DFT results

- CuIr2Te4 (Fd-3m): DFT (r2SCAN) occupation n_3d per Cu atom 9.8, centroid of the occupied Cu 3d PDOS (EF = 0) -2.79 eV, occupation n_5d per Ir atom 8.1, centroid of the occupied Ir 5d PDOS (EF = 0) -2.91 eV, occupation n_5s per Te atom 1.8, centroid of the occupied Te 5s PDOS (EF = 0) -11.99 eV
- NbMnB4 (P6/mmm): DFT (r2SCAN) avg. Bader charge (Nb) 1.41 e, avg. Bader charge (Mn) 1.00 e, avg. Bader charge (B) -0.60 e